DFT results

At the r2SCAN level, W2Ru5 (R-3m) (+2.4% biaxial strain in the (0001) plane, other dimensions held) shows a nearest-neighbor distance averaged over all atoms of 2.713 Å, a min. W–1NN distance of 2.717 Å and a distance from tungsten to the furthest atom in its first coordination sphere of 2.791 Å.

At the r2SCAN level, Y3O2(SeO3)2Cl (Pnma) (at 600 K) shows a median mean free path of heat-carrying phonons of 6.6 nm, a v_median of heat-carrying phonons of 2.2 km/s and a median τ_ph (heat carriers) of 2.9 ps.

According to r2SCAN+U, MoMn2O6 (P4_2/mnm) has a G of 73.8 GPa, a tensile modulus of 196 GPa, a ν of 0.33, a theoretical density of 5.39 g/cm³, a bulk modulus of 175 GPa and a universal anisotropic index of 0.91.

At the M06-HF level, In6P3AsSb2 (P3m1) (ε = +2% along [0001], all other strain components zero) shows a calculated band-gap energy of 4.0 eV.

At the r2SCAN level, KBa4Ti5O14F (P4/mmm) shows a Ti–O nearest-neighbor distance of 1.93 Å, a Ti–F nearest-neighbor distance of 2.10 Å, a Ba–O nearest-neighbor distance of 2.78 Å and a K–F nearest-neighbor distance of 2.81 Å.

At the AMSET without the carriers' screening of phonons (r2SCAN's bands fitted to HSE06's, with spin-orbit coupling) level, In2TeSe2 (I41md) shows a POP share of the total hole scattering rate at 900 K (pure crystal) of 96 %, a ratio of the maximum p-type power factor along the best axis to the worst-axis power factor at the same carrier concentration (AMSET, 900 K) of 1.0, a maximum p-type power factor along the best axis at 900 K from AMSET of 1.6 μW/(cm K²), an electrical conductivity σ computed with AMSET for 10¹⁹ cm⁻³ hole doping at 900 K of 3 S/cm and a hole drift mobility μ computed using AMSET at a carrier density of 10¹⁹ cm⁻³ and 900 K of 2 cm² V⁻¹ s⁻¹.

At the r2SCAN level, VMo2Cr3 (Cmmm) shows a V-3d N(E_F) per eV per V atom of 0.40, a Mo-4d N(E_F) per eV per Mo atom of 0.26 and a Cr-3d N(E_F) per eV per Cr atom of 0.32.

At the r2SCAN+rVV10 level, Au(111)/polar orthorhombic hafnia-type ZrO2(100) (remark: this method failed a lab check: a work of adhesion's change between two substrates) shows a work of separation of 0.64 J m⁻², an effective work of adhesion min(W_sep, 2γ_metal) of 0.64 J m⁻² and a contact angle (CA) of 119 °.

According to r2SCAN+rVV10, AuY2Sb4 (P-4m2) has an electric field gradient (EFG) V_zz at yttrium nuclei of 0.55 ×10²¹ V/m² and an electric field gradient asymmetry η at the yttrium nucleus of 0.63.

According to r2SCAN, Mo4Fe3 (P6/mmm) has a nearest-neighbour Mo–Mo distance of 2.35 Å and a nearest-neighbour Fe–Fe distance of 2.39 Å.

According to r2SCAN+rVV10, C4H12CuN2O6 (C2/c) has an electron DOS effective mass of 22 m_e, a CB effective density of states at room temperature of 2.5e+21 per cm³, a gap to the next-higher conduction band in the same spin channel of 0.00 eV, a hole effective mass of 41 m_e, a hole DOS mass m_dh of 13 m_e and an effective density of states for holes at room temperature of 1.2e+21 per cm³.

At the r2SCAN level, Al3RhS6 (R-3) shows an average electron effective mass of 0.81 m_e.

At the r2SCAN level, AuPtRhBa6 (P-31c) shows a G of 9.2 GPa, a tensile modulus of 23.9 GPa, a ν of 0.30, a theoretical density of 5.48 g/cm³, a bulk modulus of 20.2 GPa and a universal anisotropic index of 0.06.

At the HSE06 level, NbLi5O5 (C2/m) shows a highest principal lattice thermal conductivity at room temperature from the Peierls–Boltzmann equation with the HSE06 hybrid functional of 5.30 W m-1 K-1.

According to MACE-MPA-0 (machine-learned potential), Sb substituting for W (site 1 of 2) in NbW3Se8 (Imm2) (1 in 6) (remark: doubtful: it includes the strain energy of another functional's geometry) has a ΔE_sub of 2.9 eV.

At the DD-RSH-CAM level, WCd2MgO6 (R3) (pressurized to 10 GPa) shows a calculated band-gap energy of 5.2 eV.